Simulation summary

beta1-NiZn (P4/mmm), (101) surface, slab: large | r2SCAN | H adsorption energy (r2SCAN) -0.68 eV | S adsorption energy (r2SCAN) -1.72 eV | hydrogen adsorption energy minus sulfur adsorption energy with the r2SCAN meta-GGA functional 1.04 eV